Crystal, Space group, Functional, Cell volume V [Å³], Number of atoms in the cell
IrLi2Pb, F-43m, r²SCAN, 259.0, 16